Mg₂Al₂Se₃S₂ (space group #164) by r²SCAN+rVV10 → calculated least direct gap 2.08 eV
Na3Ce2PuTe6 (space group C2/m) by hybrid DFT (HSE06) → calculated least direct gap 2.14 eV
anti-Ruddlesden-Popper Ba₄Sb₂O by hybrid DFT (HSE06) → calculated least direct gap 1.19 eV
FrYbCoSe₃ (space group #63) by hybrid DFT (HSE06) → calculated least direct gap 1.57 eV